r²SCAN run on BaAcGaO4 in I4mm finished: softest optical mode frequency at q = 0 (negative if unstable) = 87.79 cm-1, average electronic part of the relative permittivity = 4.304, directionally averaged long-wavelength refractive index = 2.075
r²SCAN run on Hf2Cr3Al in R-3m, Ge substituting for Al, 1 in 4 finished: lattice parameter a = 4.928 Å, c-axis lattice parameter = 12.91 Å, average distance from the dopant site to its 12 nearest neighbors = 2.743 Å, atomic volume change ΔΩ/Ω0 = -0.464 %
r²SCAN+rVV10 run on rhombohedral PaHgK2I6 in R3 finished: heat of formation = -1.2 eV/atom
r²SCAN run on monoclinic Ru2YLaSi4 in Pm finished: free-carrier plasma frequency = 3.49 eV, rms Fermi velocity ⟨v_F²⟩^(1/2) = 4.53 ×10⁵ m/s, figure of merit ρ0λ = 20.8 ×10⁻¹⁶ Ω m², lowest plasma frequency ωp = 2.79 eV, maximum plasma frequency = 3.89 eV, resistivity × MFP along the best axis = 16.5 ×10⁻¹⁶ Ω m²